Within HSE06, on the structure from r²SCAN+rVV10, 1T-hafnium(IV) sulfide (No. 164) is found to have an optical dielectric constant ε∞ calculated with HSE06 of 6.87. As measured, HfS2 (P-3m1) has an electronic permittivity of 5.3 (CdI2 type, in the basal plane, 298 K, infrared reflectance).